DFT results

AM05 predicts that Y2InN (R-3m) has a theoretical bandgap of 0.0 eV.